DFT results

Compound  Symmetry  Method  Result
AuInSe2  I-42m  r2SCAN and r2SCAN+rVV10  refractive indices for light polarised (across c) 2.683; refractive indices for light polarised (along c) 2.526
AgBO2  Cc, No. 9  r2SCAN meta-GGA  refractive indices for light polarised (at θ = 77° from z and φ = 180° from x) 1.760; refractive indices for light polarised (along b) 1.788; refractive indices for light polarised (at θ = 13° from z and φ = 0° from x) 1.898